{"formula": "ScNiB₂", "sg": "Pnma", "xc": "r²SCAN", "colour CIELAB (L*)": 80, "colour CIELAB (a*)": 1, "colour CIELAB (b*)": 11, "colour CIELAB (C*)": 11}
{"formula": "Na₄CrRh₃S₈", "sg": "R3̄m", "xc": "HSE06", "calculated band gap [eV]": 2.18}
{"formula": "SbAsTe₃", "sg": "C2/m", "xc": "r2SCAN+rVV10", "elastic constant (C11) [GPa]": 40.0, "elastic constant (C12) [GPa]": 6.5, "elastic constant (C13) [GPa]": 8.6, "elastic constant (C22) [GPa]": 81.4, "elastic constant (C23) [GPa]": 24.3, "elastic constant (C33) [GPa]": 40.0}
{"formula": "Sr2AgBi", "sg": "Fm-3m", "case": "(110) surface, 11.2 Å film", "xc": "HSE12s", "remark": "doubtful: it includes the strain energy of another functional's geometry", "surface energy [J/m2]": 0.53}
{"formula": "BaAgSF", "sg": "P4/nmm", "xc": "r²SCAN", "rms displacement along one axis at 298 K (Ag) [Å]": 0.150, "rms displacement along one axis at 298 K (Ba) [Å]": 0.096, "rms displacement along one axis at 298 K (S) [Å]": 0.106, "rms displacement along one axis at 298 K (F) [Å]": 0.111}
{"formula": "LaCr₂Al₂₀", "sg": "Fd3̄m", "xc": "r²SCAN", "electrons per atom (filled shells, La 5d)": 2.8, "band centre from the Fermi level (filled shells, La 5d) [eV]": -3.08, "electrons per atom (filled shells, La 4f)": 0.3, "band centre from the Fermi level (filled shells, La 4f) [eV]": -1.02, "electrons per atom (filled shells, Cr 3d)": 5.6, "band centre from the Fermi level (filled shells, Cr 3d) [eV]": -2.24}
{"formula": "ScInTe₂", "sg": "P3̄m1", "case": "periodic 1/1 multilayer", "xc": "r²SCAN", "density of states within about 0.4 eV of the Fermi level [states/eV per atom]": 0.142}
{"formula": "Li₃Cd₂PtO₆", "sg": "C2/m", "xc": "HSE06", "calculated band gap [eV]": 0.00}
{"formula": "TiNi2Si2", "sg": "I4/mmm", "case": "(105) surface", "xc": "r²SCAN", "surface energy [J/m2]": 1.90}
{"formula": "orthorhombic distrontium silicide", "sg": "Pnma", "case": "Al-for-Si substitution (Al_Si)", "xc": "HSE06", "transition level above valence band (+1/0) [eV]": 0.14, "transition level below conduction band (+1/0) [eV]": 0.68, "transition level above valence band (0/-1) [eV]": 0.50, "transition level below conduction band (0/-1) [eV]": 0.32}
{"formula": "Na2Al2S3Te", "sg": "C2", "xc": "PBEsol", "shear modulus (Hill average) [GPa]": 12.49, "Young's modulus (Hill average) [GPa]": 33.17, "Poisson's ratio (Hill average)": 0.328, "longitudinal speed of sound in a polycrystal [km/s]": 4.220, "transverse speed of sound in a polycrystal [km/s]": 2.138, "elastic Debye temperature [K]": 245.4}
{"formula": "Cu₃P₄S₃Br₃", "sg": "Pnma", "case": "Se-for-Br substitution (Se_Br), 8d site (0.2, 0.05, 0.84), in equilibrium with the host's decomposition products", "xc": "r2SCAN with HSE06 band edges", "remark": "further charges may be stable", "formation energy with Fermi level at valence band top (charge 0) [eV]": 0.85, "formation energy with Fermi level at valence band top (charge -1) [eV]": 2.16}
{"formula": "La2HfO5", "sg": "Pnma", "xc": "HSE06", "calculated least direct gap [eV]": 5.61, "calculated band gap with spin-orbit coupling [eV]": 5.56, "calculated least direct gap with spin-orbit coupling [eV]": 5.61}
{"formula": "Y₃Mg₃Rh₂Au", "sg": "P6̄2m", "xc": "r²SCAN", "remark": "metallic, and in good metals electrons carry most of the heat", "bulk over shear modulus": 2.86, "longitudinal sound speed [km/s]": 4.34, "transverse sound speed [km/s]": 2.12, "mean sound speed [km/s]": 2.38, "Debye temperature [K]": 256, "minimum lattice thermal conductivity [W/(m K)]": 0.62}
{"formula": "hexagonal Cr₂AlC(0001) deposited on rhombohedral SrZrN₂(101̄4)", "xc": "r2SCAN+rVV10", "shortest distance across [Å]": 1.98, "interface dipole [eV]": 2.60}
{"formula": "MgZn₅O₆", "sg": "P31m", "xc": "PET-MAD-S 1.6+D3(BJ) (machine-learned potential)", "lowest optical phonon at the zone centre (negative if imaginary) [cm⁻¹]": 98.15, "mean lattice thermal conductivity at 300 K [W/(m K)]": 30.61, "lattice thermal conductivity across the c axis at 300 K [W/(m K)]": 28.49, "lattice thermal conductivity along the c axis at 300 K [W/(m K)]": 34.85, "mean lattice thermal conductivity at 300 K with a single isotope of each element [W/(m K)]": 33.69}
{"formula": "C₁₄H₁₆O₂Pd", "sg": "C222₁", "xc": "r2SCAN+rVV10", "mean electron mass [m_e]": 7.70}
{"formula": "KNaAmNbO₅", "sg": "P4/nmm", "xc": "r²SCAN", "electron mass (in the ab plane) [m_e]": 7.8}
{"formula": "Mg₂Te₃", "sg": "C2/c", "xc": "r2SCAN+rVV10", "electron mass (along b) [m_e]": 0.22, "electron mass (at 3° from [101]) [m_e]": 0.25, "electron mass (at 19° from [10−1]) [m_e]": 0.77}
{"formula": "Co₅SiB₂", "sg": "I4/mcm", "xc": "r2SCAN with spin–orbit coupling", "spin magnetisation [T]": 0.85}
{"formula": "La₂CuAlO₆(001) slab", "sg": "P2₁/c", "xc": "r2SCAN+U", "surface energy [J/m2]": 1.42}
{"formula": "Cs₂ZrBr₂F₄", "sg": "I4/mmm", "xc": "r2SCAN+rVV10 shifted to the HSE06 gap", "onset of direct absorption at 1 per μm [eV]": 5.77, "calculated onset above band gap [eV]": 0.03, "onset of direct absorption at 10 per μm [eV]": 5.88, "direct absorption at 589 nm [per μm]": 0.00, "efficiency of an ideal solar cell 0.5 μm thick by direct absorption [%]": 0.0}
{"formula": "hexagonal NiAs(101̄1) deposited on hexagonal AlN(101̄0), coincidence cell 2", "xc": "r2SCAN+rVV10", "remark": "this method failed a lab check: work of separation", "work of separation [J/m²]": 2.06}
{"formula": "PbBi₂S₄ bilayer", "xc": "r2SCAN+rVV10", "remark": "this method failed a lab check: work of separation", "work of separation [J/m²]": 0.279}
{"formula": "Co₂PdAl₃", "sg": "P4/mmm", "xc": "r²SCAN", "log moment slope with log volume": 2.10, "hydrostatic bulk modulus [GPa]": 172}
{"formula": "MgGa₂TeSe₃", "sg": "P1", "xc": "r2SCAN+rVV10", "isochoric specific heat at 298 K [J/(g K)]": 0.311}
{"formula": "Ba₃In₂WO₉", "sg": "Immm", "xc": "r²SCAN", "electrons per atom (filled shells, Ba 5p)": 5.9, "band centre from the valence band top (filled shells, Ba 5p) [eV]": -10.98, "electrons per atom (filled shells, In 5s)": 0.5, "band centre from the valence band top (filled shells, In 5s) [eV]": -5.55, "electrons per atom (filled shells, In 5p)": 0.7, "band centre from the valence band top (filled shells, In 5p) [eV]": -3.69}
{"formula": "IrAsTe", "sg": "P2₁3", "xc": "r²SCAN", "mean electronic relative permittivity": 17.07, "long-wavelength refractive index (mean over directions)": 4.132, "birefringence (extraordinary less ordinary index)": 0.000}
{"formula": "V5W4Rh", "sg": "P4/mmm", "xc": "r²SCAN", "wavelength (dip in reflectance) [nm]": 520, "reflectance (dip in reflectance) [%]": 53}
{"formula": "Sr₄SbPBr₂", "sg": "P2/m", "xc": "r2SCAN+rVV10 shifted to the HSE06 gap", "refractive index at long wavelengths": 2.36, "electronic permittivity": 5.57, "refractive index at 589 nm": 2.78, "birefringence at long wavelengths": 0.048, "birefringence at 589 nm": 0.289, "onset of direct absorption at 1 per μm [eV]": 1.68}
{"formula": "Ca4Pt2Cu", "sg": "R-3m", "xc": "r²SCAN", "resistivity times mean free path along worst axis [×10⁻¹⁶ Ω m²]": 25.6}
{"formula": "ordered Mg₀.₇₅Zn₀.₂₅S", "sg": "P4̄3m", "case": "temperature: 600 K", "xc": "r²SCAN", "frequency below which heat is carried (50%) [cm-1]": 64, "frequency below which heat is carried (90%) [cm-1]": 160}